Simulation summary

- In2TiF6 in #12: r²SCAN+U+rVV10 (remark: has imaginary modes) most imaginary phonon frequency -16 cm-1, highest phonon frequency 665 cm-1, highest longitudinal phonon frequency at gamma 665 cm-1
- InSbSe3 in #36: r²SCAN+rVV10 (remark: has imaginary modes) most imaginary phonon frequency -11 cm-1, highest phonon frequency 225 cm-1
- Ba3IrO7 in #127: r2SCAN (remark: has imaginary modes) most imaginary phonon frequency -74 cm-1
- SiTe (silicon monotelluride) in #5: r²SCAN+rVV10 (remark: has imaginary modes) most imaginary phonon frequency -45 cm-1, highest phonon frequency 501 cm-1, highest longitudinal phonon frequency at gamma 491 cm-1